Computed values

Ba5Ag2N2 (C2/m) by r2SCAN+rVV10 → imaginary part of the interband dielectric function at 0.5 eV 21, imaginary part of the interband dielectric function at 0.75 eV 17, imaginary part of the interband dielectric function at 1 eV 9.2, imaginary part of the interband dielectric function at 1.25 eV 8.0, imaginary part of the interband dielectric function at 1.5 eV 11, imaginary part of the interband dielectric function at 2 eV 9.7
Mg4ZrPt15 (P4/mmm) by r2SCAN meta-GGA → imaginary part of the interband dielectric function at 3 eV 16, imaginary part of the interband dielectric function at 5 eV 6.6
Hf4PSe5 (C2/m) by r2SCAN meta-GGA → imaginary part of the interband dielectric function at 3 eV 7.2, imaginary part of the interband dielectric function at 5 eV 7.7
V3Se4 (C2/m) by r2SCAN meta-GGA → imaginary part of the interband dielectric function at 3 eV 9.8, imaginary part of the interband dielectric function at 5 eV 8.9
Sc2Co3Ru (P63/mmc) by r2SCAN meta-GGA → imaginary part of the interband dielectric function at 0.5 eV 59, imaginary part of the interband dielectric function at 0.75 eV 71, imaginary part of the interband dielectric function at 1 eV 51, imaginary part of the interband dielectric function at 1.25 eV 40, imaginary part of the interband dielectric function at 1.5 eV 34, imaginary part of the interband dielectric function at 2 eV 25
V2CuAl (P21/m) by r2SCAN meta-GGA → imaginary part of the interband dielectric function at 0.5 eV 58, imaginary part of the interband dielectric function at 0.75 eV 52, imaginary part of the interband dielectric function at 1 eV 33, imaginary part of the interband dielectric function at 1.25 eV 28, imaginary part of the interband dielectric function at 1.5 eV 32, imaginary part of the interband dielectric function at 2 eV 24
Y6AuTe3S2 (C2/m) by r2SCAN+rVV10 → imaginary part of the interband dielectric function at 0.5 eV 33, imaginary part of the interband dielectric function at 0.75 eV 31, imaginary part of the interband dielectric function at 1 eV 26, imaginary part of the interband dielectric function at 1.25 eV 17, imaginary part of the interband dielectric function at 1.5 eV 11, imaginary part of the interband dielectric function at 2 eV 7.5
Pd8Bi2S (Immm) by r2SCAN meta-GGA → imaginary part of the interband dielectric function at 0.5 eV 57, imaginary part of the interband dielectric function at 0.75 eV 38, imaginary part of the interband dielectric function at 1 eV 38, imaginary part of the interband dielectric function at 1.25 eV 33, imaginary part of the interband dielectric function at 1.5 eV 33, imaginary part of the interband dielectric function at 2 eV 20
Zr3Rh2Si3 (Cmcm) by r2SCAN meta-GGA → imaginary part of the interband dielectric function at 0.5 eV 45, imaginary part of the interband dielectric function at 0.75 eV 24, imaginary part of the interband dielectric function at 1 eV 21, imaginary part of the interband dielectric function at 1.25 eV 20, imaginary part of the interband dielectric function at 1.5 eV 23, imaginary part of the interband dielectric function at 2 eV 18
LaScMgIn (F-43m) by r2SCAN meta-GGA → imaginary part of the interband dielectric function at 0.5 eV 9.0, imaginary part of the interband dielectric function at 0.75 eV 44, imaginary part of the interband dielectric function at 1 eV 37, imaginary part of the interband dielectric function at 1.25 eV 26, imaginary part of the interband dielectric function at 1.5 eV 26, imaginary part of the interband dielectric function at 2 eV 23
PtZnSn (Pnma) by r2SCAN meta-GGA → imaginary part of the interband dielectric function at 0.5 eV 90, imaginary part of the interband dielectric function at 0.75 eV 71, imaginary part of the interband dielectric function at 1 eV 37, imaginary part of the interband dielectric function at 1.25 eV 21, imaginary part of the interband dielectric function at 1.5 eV 15, imaginary part of the interband dielectric function at 2 eV 7.2
Sc8Ge3BiTe4 (R-3m) by r2SCAN meta-GGA → imaginary part of the interband dielectric function at 0.5 eV 0.49, imaginary part of the interband dielectric function at 0.75 eV 2.4, imaginary part of the interband dielectric function at 1 eV 9.1, imaginary part of the interband dielectric function at 1.25 eV 14, imaginary part of the interband dielectric function at 1.5 eV 18, imaginary part of the interband dielectric function at 2 eV 15
ZrCuAuAl (P63mc) by r2SCAN meta-GGA → imaginary part of the interband dielectric function at 3 eV 16, imaginary part of the interband dielectric function at 5 eV 11
Sc3Pd5In (P63/mcm) by r2SCAN meta-GGA → imaginary part of the interband dielectric function at 0.5 eV 136, imaginary part of the interband dielectric function at 0.75 eV 53, imaginary part of the interband dielectric function at 1 eV 33, imaginary part of the interband dielectric function at 1.25 eV 20, imaginary part of the interband dielectric function at 1.5 eV 15, imaginary part of the interband dielectric function at 2 eV 13
La2Pd2Ag (P4/mbm) by r2SCAN meta-GGA → imaginary part of the interband dielectric function at 3 eV 9.7, imaginary part of the interband dielectric function at 5 eV 7.1
Zr4AgAuC2 (Amm2) by r2SCAN meta-GGA → imaginary part of the interband dielectric function at 3 eV 11, imaginary part of the interband dielectric function at 5 eV 9.2
YPd9Al2 (P4/mmm) by r2SCAN meta-GGA → imaginary part of the interband dielectric function at 0.5 eV 59, imaginary part of the interband dielectric function at 0.75 eV 44, imaginary part of the interband dielectric function at 1 eV 36, imaginary part of the interband dielectric function at 1.25 eV 24, imaginary part of the interband dielectric function at 1.5 eV 24, imaginary part of the interband dielectric function at 2 eV 23
Ni3Cu3Zn2 (Pmmm) by r2SCAN meta-GGA → imaginary part of the interband dielectric function at 0.5 eV 43, imaginary part of the interband dielectric function at 0.75 eV 43, imaginary part of the interband dielectric function at 1 eV 42, imaginary part of the interband dielectric function at 1.25 eV 31, imaginary part of the interband dielectric function at 1.5 eV 27, imaginary part of the interband dielectric function at 2 eV 17
VNiRhGa (I-4m2) by r2SCAN meta-GGA → imaginary part of the interband dielectric function at 0.5 eV 54, imaginary part of the interband dielectric function at 0.75 eV 51, imaginary part of the interband dielectric function at 1 eV 37, imaginary part of the interband dielectric function at 1.25 eV 28, imaginary part of the interband dielectric function at 1.5 eV 22, imaginary part of the interband dielectric function at 2 eV 30
LaAgSi2 (P21/m) by r2SCAN meta-GGA → imaginary part of the interband dielectric function at 0.5 eV 36, imaginary part of the interband dielectric function at 0.75 eV 31, imaginary part of the interband dielectric function at 1 eV 26, imaginary part of the interband dielectric function at 1.25 eV 25, imaginary part of the interband dielectric function at 1.5 eV 24, imaginary part of the interband dielectric function at 2 eV 22
Ni3Zn2Ge (P-3m1) by r2SCAN meta-GGA → imaginary part of the interband dielectric function at 3 eV 7.4, imaginary part of the interband dielectric function at 5 eV 7.8
LaRu2Ga5 (Immm) by r2SCAN meta-GGA → imaginary part of the interband dielectric function at 3 eV 10, imaginary part of the interband dielectric function at 5 eV 9.2
YMgSn2 (I-42m) by r2SCAN meta-GGA → imaginary part of the interband dielectric function at 3 eV 20, imaginary part of the interband dielectric function at 5 eV 7.0
Y3Co2Pt (P4/mmm) by r2SCAN meta-GGA → imaginary part of the interband dielectric function at 3 eV 13, imaginary part of the interband dielectric function at 5 eV 9.6